monoclinic Pd₂Pt₅Zn₂ (C2/m, no. 12) / DFT-r2SCAN / field gradient Vzz (Pd): 1.04 ×10²¹ V/m² / quadrupole coupling size (Pd): 16.6 MHz / highest NQR line (Pd): 4.99 MHz / field gradient Vzz (Zn): -1.78 ×10²¹ V/m² / field gradient's asymmetry (Zn): 0.69
tetragonal Mg₂Rh₂Zn (P4/mbm, no. 127) / DFT-r2SCAN / field gradient Vzz (Zn): 11.4 ×10²¹ V/m² / field gradient's asymmetry (Zn): 0.00 / quadrupole coupling size (Zn): 33.7 MHz / highest NQR line (Zn): 10.1 MHz